{"compound": "orthorhombic RuB(0 1 0)", "space_group": "Immm", "system": "film thickness 4.9 Å", "method": "PBEsol+DMFT", "Sommerfeld parameter γ [mJ/(mol K²)]": 4.400}
{"compound": "hexagonal HfMn6Ge6", "space_group": "P6/mmm", "method": "r²SCAN", "heat capacity at constant volume (50 K) [J/(mol K)]": 62, "heat capacity at constant volume (100 K) [J/(mol K)]": 177, "heat capacity at constant volume (200 K) [J/(mol K)]": 272, "heat capacity at constant volume (298 K) [J/(mol K)]": 298, "heat capacity at constant volume (600 K) [J/(mol K)]": 317, "heat capacity at constant volume (1000 K) [J/(mol K)]": 322}
{"compound": "cubic TiCoCu4", "space_group": "F-43m", "method": "PBEsol+DMFT", "Sommerfeld parameter γ [mJ/(mol K²)]": 27.240}
{"compound": "tetragonal Hf5AlRh4", "space_group": "P4/mmm", "method": "PBEsol+DMFT", "Sommerfeld parameter γ [mJ/(mol K²)]": 19.06}
{"compound": "Y2Ga3Al3", "space_group": "R-3m", "method": "r²SCAN", "energy above the ground-state hull [meV/atom]": 58, "cohesive energy of the solid [eV/atom]": 3.94, "N(E_F) [per eV per atom]": 0.31, "γ_bare [mJ/(mol K²)]": 5.76, "volumetric mass density [g/cm3]": 5.03}
{"compound": "orthorhombic CrRh3Zn2", "space_group": "Cmmm", "method": "r²SCAN", "energy above the ground-state hull [meV/atom]": 0.0, "cohesive energy of the solid [eV/atom]": 4.17, "N(E_F) [per eV per atom]": 0.32, "γ_bare [mJ/(mol K²)]": 4.56, "volumetric mass density [g/cm3]": 10.2}
{"compound": "tetragonal Ba2CuGa7", "space_group": "P4mm", "method": "r²SCAN", "energy above the ground-state hull [meV/atom]": 23, "cohesive energy of the solid [eV/atom]": 3.23, "N(E_F) [per eV per atom]": 0.30, "γ_bare [mJ/(mol K²)]": 7.1, "volumetric mass density [g/cm3]": 6.30}
{"compound": "trigonal NiTi3S6", "space_group": "P-31c", "method": "r²SCAN", "energy above the ground-state hull [meV/atom]": 0.0, "cohesive energy of the solid [eV/atom]": 5.04, "N(E_F) [per eV per atom]": 0.42, "γ_bare [mJ/(mol K²)]": 9.9, "volumetric mass density [g/cm3]": 3.82, "expt.": "Ni0.3333TiS2 (alloy): Sommerfeld coefficient = 10 mJ/(mol K²)"}
{"compound": "monoclinic Sn3F8", "space_group": "P21/c", "method": "r2SCAN+rVV10", "vib. entropy (50 K) [J/(mol K)]": 38, "vib. entropy (100 K) [J/(mol K)]": 109, "vib. entropy (200 K) [J/(mol K)]": 230, "vib. entropy (298 K) [J/(mol K)]": 320, "vib. entropy (600 K) [J/(mol K)]": 497, "vib. entropy (1000 K) [J/(mol K)]": 635}
{"compound": "monoclinic Ho2Sb5", "space_group": "P21/m", "method": "r2SCAN+rVV10", "remark": "4f levels left out", "energy above the ground-state hull [meV/atom]": 19, "N(E_F) [per eV per atom]": 0.24, "γ_bare [mJ/(mol K²)]": 3.92, "volumetric mass density [g/cm3]": 8.03, "E_form (SOC) [eV/atom]": -0.764}
{"compound": "tetragonal HfTi2PdN", "space_group": "P4/mmm", "method": "r²SCAN", "energy above the ground-state hull [meV/atom]": 62, "cohesive energy of the solid [eV/atom]": 6.01, "N(E_F) [per eV per atom]": 0.47, "γ_bare [mJ/(mol K²)]": 5.50, "volumetric mass density [g/cm3]": 8.91, "E_form (SOC) [eV/atom]": -1.087}
{"compound": "Nb6InAl", "space_group": "Pm-3", "method": "r²SCAN", "energy above the ground-state hull [meV/atom]": 36, "cohesive energy of the solid [eV/atom]": 5.71, "N(E_F) [per eV per atom]": 1.37, "γ_bare [mJ/(mol K²)]": 25.84, "volumetric mass density [g/cm3]": 8.04}